Q: What does r2SCAN + spin-orbit coupling give for electron transport in BiZrO4 (P-1, triclinic)?
A: The highest power factor over relaxation time (300 K) is 4.5 ×10¹⁰ W/(m K² s), the highest power factor over relaxation time (600 K) is 10 ×10¹⁰ W/(m K² s) and the highest power factor over relaxation time (900 K) is 14 ×10¹⁰ W/(m K² s).

Task: estimate the HSE06 + spin-orbit coupling result for electron transport in LiMg2RuH7 (P6_3/mmc, hexagonal).
Answer: highest power factor over relaxation time (300 K) 13 ×10¹⁰ W/(m K² s), highest power factor over relaxation time (600 K) 39 ×10¹⁰ W/(m K² s) and highest power factor over relaxation time (900 K) 65 ×10¹⁰ W/(m K² s)

Task: estimate the r2SCAN + spin-orbit coupling result for electron transport in gittinsite (CaZrSi2O7).
Answer: highest power factor over relaxation time (300 K) 8.7 ×10¹⁰ W/(m K² s), highest power factor over relaxation time (600 K) 13 ×10¹⁰ W/(m K² s) and highest power factor over relaxation time (900 K) 14 ×10¹⁰ W/(m K² s)

Task: estimate the r2SCAN + spin-orbit coupling result for p-type transport in BaLa2PdO5 (P4/mbm, tetragonal).
Answer: highest power factor over relaxation time (300 K) 13 ×10¹⁰ W/(m K² s), highest power factor over relaxation time (600 K) 19 ×10¹⁰ W/(m K² s) and highest power factor over relaxation time (900 K) 19 ×10¹⁰ W/(m K² s)

Q: What does HSE06 + spin-orbit coupling give for p-type transport in La3AgSnS7 (P6_3, hexagonal)?
A: The highest power factor over relaxation time (300 K) is 7.5 ×10¹⁰ W/(m K² s), the highest power factor over relaxation time (600 K) is 15 ×10¹⁰ W/(m K² s) and the highest power factor over relaxation time (900 K) is 18 ×10¹⁰ W/(m K² s).

Task: estimate the r2SCAN + spin-orbit coupling result for electrons in Sr2RhTaO6 (I4/m).
Answer: highest power factor over relaxation time (with a coefficient of at least 100 microvolt per K, 300 K) 15 ×10¹⁰ W/(m K² s)

Task: estimate the r2SCAN + spin-orbit coupling result for p-type transport in MgPtAu2O4 (P2/m, monoclinic) (remark: The undoped crystal's own electrons and holes change the coefficient by 10 μV/K or more up to 10¹⁹ per cm³ at 300 K, up to 10¹⁹ at 600 K and up to 10²⁰ at 900 K, and the second set's often at heavier doping and lower temperature too. Those values hang on the gap, and on giving electrons and holes the same relaxation time. r2SCAN usually makes a gap too narrow. HSE06 gives these bands a gap of 0.75 eV).
Answer: highest power factor over relaxation time (300 K) 4.2 ×10¹⁰ W/(m K² s), highest power factor over relaxation time (600 K) 11 ×10¹⁰ W/(m K² s) and highest power factor over relaxation time (900 K) 26 ×10¹⁰ W/(m K² s)

Q: What does HSE06 + spin-orbit coupling give for p-type transport in fcc LaH3?
A: The highest power factor over relaxation time (with a coefficient of at least 100 microvolt per K, 900 K) is 10 ×10¹⁰ W/(m K² s).

Task: estimate the r2SCAN + spin-orbit coupling result for electron transport in BaTeF6 (Fdd2, orthorhombic) (remark: The electrons are so heavy that they may hop rather than move in bands, which the calculation assumes).
Answer: highest power factor over relaxation time (300 K) 4.4 ×10¹⁰ W/(m K² s), highest power factor over relaxation time (600 K) 5.3 ×10¹⁰ W/(m K² s) and highest power factor over relaxation time (900 K) 5.1 ×10¹⁰ W/(m K² s)

Q: What does r2SCAN + spin-orbit coupling give for p-type transport in In2Ti2O7 (C2/m, monoclinic)?
A: The highest power factor over relaxation time (300 K) is 33 ×10¹⁰ W/(m K² s), the highest power factor over relaxation time (600 K) is 43 ×10¹⁰ W/(m K² s) and the highest power factor over relaxation time (900 K) is 44 ×10¹⁰ W/(m K² s).

Q: What does HSE06 + spin-orbit coupling give for electron transport in triclinic Mg2B2O5?
A: The highest power factor over relaxation time (300 K) is 3.0 ×10¹⁰ W/(m K² s), the highest power factor over relaxation time (600 K) is 8.3 ×10¹⁰ W/(m K² s) and the highest power factor over relaxation time (900 K) is 15 ×10¹⁰ W/(m K² s).

Q: What does r2SCAN + spin-orbit coupling give for p-type transport in Ag2HgSiTe4 (I-42m, tetragonal) (remark: The undoped crystal's own electrons and holes change the coefficient by 10 μV/K or more up to 10¹⁸ per cm³ at 300 K, up to 10¹⁹ at 600 K and up to 10²⁰ at 900 K, and the second set's often at heavier doping and lower temperature too. Those values, of which some even have their sign reversed, hang on the gap, and on giving electrons and holes the same relaxation time. r2SCAN usually makes a gap too narrow. HSE06 gives these bands a gap of 0.48 eV)?
A: The highest power factor over relaxation time (300 K) is 9.0 ×10¹⁰ W/(m K² s), the highest power factor over relaxation time (600 K) is 27 ×10¹⁰ W/(m K² s) and the highest power factor over relaxation time (900 K) is 43 ×10¹⁰ W/(m K² s).

Task: estimate the HSE06 + spin-orbit coupling result for electron transport in CsNiCl3-type CsCdBr3.
Answer: highest power factor over relaxation time (with a coefficient of at least 100 microvolt per K, 300 K) 2.4 ×10¹⁰ W/(m K² s), highest power factor over relaxation time (with a coefficient of at least 100 microvolt per K, 600 K) 6.9 ×10¹⁰ W/(m K² s) and highest power factor over relaxation time (with a coefficient of at least 100 microvolt per K, 900 K) 14 ×10¹⁰ W/(m K² s)

Q: What does r2SCAN + spin-orbit coupling give for holes in SrTa4O11 (P6322)?
A: The highest power factor over relaxation time (300 K) is 8.4 ×10¹⁰ W/(m K² s), the highest power factor over relaxation time (600 K) is 17 ×10¹⁰ W/(m K² s) and the highest power factor over relaxation time (900 K) is 19 ×10¹⁰ W/(m K² s).

Task: estimate the r2SCAN + spin-orbit coupling result for p-type transport in Bi3CuS5 (C2/m, monoclinic) (remark: The undoped crystal's own electrons and holes change the coefficient by 10 μV/K or more up to 10¹⁹ per cm³ at 300 K, up to 10²⁰ at 600 K and up to 10²⁰ at 900 K, and the second set's often at heavier doping and lower temperature too. Those values, of which some even have their sign reversed, hang on the gap, and on giving electrons and holes the same relaxation time. r2SCAN usually makes a gap too narrow. HSE06 gives these bands a gap of 0.38 eV).
Answer: highest power factor over relaxation time (300 K) 14 ×10¹⁰ W/(m K² s), highest power factor over relaxation time (600 K) 27 ×10¹⁰ W/(m K² s) and highest power factor over relaxation time (900 K) 29 ×10¹⁰ W/(m K² s)

Q: What does r2SCAN + spin-orbit coupling give for holes in La4Te3S4 (C2/m)?
A: The highest power factor over relaxation time (300 K) is 12 ×10¹⁰ W/(m K² s), the highest power factor over relaxation time (600 K) is 12 ×10¹⁰ W/(m K² s) and the highest power factor over relaxation time (900 K) is 11 ×10¹⁰ W/(m K² s).

Q: What does HSE06 + spin-orbit coupling give for electron transport in AgCuCdSiTe4 (I-4, tetragonal)?
A: The highest power factor over relaxation time (with a coefficient of at least 100 microvolt per K, 300 K) is 4.4 ×10¹⁰ W/(m K² s).

Q: What does r2SCAN + spin-orbit coupling give for holes in KNbS2 (P63/mmc) (remark: The undoped crystal's own electrons and holes change the coefficient by 10 μV/K or more up to 10¹⁸ per cm³ at 900 K, and the second set's often at heavier doping and lower temperature too. Those values hang on the gap, and on giving electrons and holes the same relaxation time. r2SCAN usually makes a gap too narrow. HSE06 gives these bands a gap of 1.29 eV)?
A: The highest power factor over relaxation time (900 K) is 33 ×10¹⁰ W/(m K² s).

Q: What does r2SCAN + spin-orbit coupling give for electron transport in SrCaMgAs2 (Cmc2_1, orthorhombic)?
A: The highest power factor over relaxation time (300 K) is 3.8 ×10¹⁰ W/(m K² s), the highest power factor over relaxation time (600 K) is 12 ×10¹⁰ W/(m K² s) and the highest power factor over relaxation time (900 K) is 23 ×10¹⁰ W/(m K² s).

Task: estimate the r2SCAN + spin-orbit coupling result for electron transport in kesterite Cu2ZnSnSe4 (I-4, tetragonal) (remark: The undoped crystal's own electrons and holes change the coefficient by 10 μV/K or more up to 10¹⁸ per cm³ at 300 K, up to 10¹⁹ at 600 K and up to 10¹⁹ at 900 K, and the second set's often at heavier doping and lower temperature too. Those values hang on the gap, and on giving electrons and holes the same relaxation time. r2SCAN usually makes a gap too narrow. HSE06 gives these bands a gap of 0.75 eV).
Answer: highest power factor over relaxation time (300 K) 3.8 ×10¹⁰ W/(m K² s), highest power factor over relaxation time (600 K) 12 ×10¹⁰ W/(m K² s) and highest power factor over relaxation time (900 K) 23 ×10¹⁰ W/(m K² s)

Task: estimate the r2SCAN + spin-orbit coupling result for electron transport in Sc2GeO5 (C2/c, monoclinic).
Answer: highest power factor over relaxation time (600 K) 10 ×10¹⁰ W/(m K² s) and highest power factor over relaxation time (900 K) 12 ×10¹⁰ W/(m K² s)

Q: What does r2SCAN + spin-orbit coupling give for electron transport in Ga2AlTe3 (C2/m, monoclinic)?
A: The highest power factor over relaxation time (300 K) is 13 ×10¹⁰ W/(m K² s), the highest power factor over relaxation time (600 K) is 36 ×10¹⁰ W/(m K² s) and the highest power factor over relaxation time (900 K) is 65 ×10¹⁰ W/(m K² s).

Task: estimate the HSE06 + spin-orbit coupling result for p-type transport in ordered In1.5Al0.5O3 (R-3, rhombohedral).
Answer: highest power factor over relaxation time (300 K) 21 ×10¹⁰ W/(m K² s), highest power factor over relaxation time (600 K) 24 ×10¹⁰ W/(m K² s) and highest power factor over relaxation time (900 K) 25 ×10¹⁰ W/(m K² s)

Q: What does r2SCAN + spin-orbit coupling give for p-type transport in rhombohedral LaOF (R-3m, rhombohedral)?
A: The highest power factor over relaxation time (300 K) is 17 ×10¹⁰ W/(m K² s), the highest power factor over relaxation time (600 K) is 32 ×10¹⁰ W/(m K² s) and the highest power factor over relaxation time (900 K) is 40 ×10¹⁰ W/(m K² s).

Task: estimate the r2SCAN + spin-orbit coupling result for p-type transport in MgInAlS4 (I-4, tetragonal).
Answer: highest power factor over relaxation time (300 K) 22 ×10¹⁰ W/(m K² s), highest power factor over relaxation time (600 K) 29 ×10¹⁰ W/(m K² s) and highest power factor over relaxation time (900 K) 32 ×10¹⁰ W/(m K² s)

Task: estimate the HSE06 + spin-orbit coupling result for electron transport in Sr2AlO3F (P4/nmm, tetragonal).
Answer: highest power factor over relaxation time (300 K) 2.9 ×10¹⁰ W/(m K² s), highest power factor over relaxation time (600 K) 7.5 ×10¹⁰ W/(m K² s) and highest power factor over relaxation time (900 K) 15 ×10¹⁰ W/(m K² s)

Task: estimate the r2SCAN + spin-orbit coupling result for electrons in Ga(NH3)F3 (Aem2).
Answer: highest power factor over relaxation time (300 K) 3.1 ×10¹⁰ W/(m K² s), highest power factor over relaxation time (600 K) 8.5 ×10¹⁰ W/(m K² s) and highest power factor over relaxation time (900 K) 15 ×10¹⁰ W/(m K² s)

Task: estimate the r2SCAN + spin-orbit coupling result for electrons in BiTeO4 (Cc).
Answer: highest power factor over relaxation time (300 K) 12 ×10¹⁰ W/(m K² s), highest power factor over relaxation time (600 K) 24 ×10¹⁰ W/(m K² s) and highest power factor over relaxation time (900 K) 30 ×10¹⁰ W/(m K² s)

Q: What does HSE06 + spin-orbit coupling give for electrons in SrTa2N4 (Cmcm)?
A: The highest power factor over relaxation time (300 K) is 3.3 ×10¹⁰ W/(m K² s), the highest power factor over relaxation time (600 K) is 9.2 ×10¹⁰ W/(m K² s) and the highest power factor over relaxation time (900 K) is 17 ×10¹⁰ W/(m K² s).

Q: What does r2SCAN + spin-orbit coupling give for p-type transport in alpha-B2O3 (P3_121, trigonal) (remark: The holes are so heavy that they may hop rather than move in bands, which the calculation assumes)?
A: The highest power factor over relaxation time (300 K) is 15 ×10¹⁰ W/(m K² s), the highest power factor over relaxation time (600 K) is 18 ×10¹⁰ W/(m K² s) and the highest power factor over relaxation time (900 K) is 20 ×10¹⁰ W/(m K² s).

Q: What does HSE06 + spin-orbit coupling give for p-type transport in MgZn2Te3 (Cc, monoclinic)?
A: The highest power factor over relaxation time (300 K) is 6.4 ×10¹⁰ W/(m K² s), the highest power factor over relaxation time (600 K) is 18 ×10¹⁰ W/(m K² s) and the highest power factor over relaxation time (900 K) is 32 ×10¹⁰ W/(m K² s).

Task: estimate the HSE06 + spin-orbit coupling result for electron transport in MgAlO(PO4) (P2_1/c, monoclinic).
Answer: highest power factor over relaxation time (300 K) 2.9 ×10¹⁰ W/(m K² s), highest power factor over relaxation time (600 K) 8.2 ×10¹⁰ W/(m K² s) and highest power factor over relaxation time (900 K) 15 ×10¹⁰ W/(m K² s)